[HSE06] orthorhombic Li3IrH4 (lithium iridium hydride) [Cmcm]: theoretical band gap = 0.65 eV